DFT results

ZnInGeAs3 (0 1 0) surface (space group Cm, #8) | r²SCAN (remark: on (010), N next to Ge, H to As) | dissociation barrier of adsorbed NH3 (r2SCAN) 1.07 eV | final-state energy for NH3 dissociation onto adjacent sites (r2SCAN) -0.58 eV | r2SCAN TS energy for NH3 dissociation relative to the gas-phase molecule and clean surface -0.14 eV